Computed values

1. GeSe3 in Pmn21: r2SCAN+rVV10 magnetic moment per formula unit 0.00 μB
2. L12 Ni3Mn in Pm-3m: PBE total magnetic moment per formula unit 4.58 μB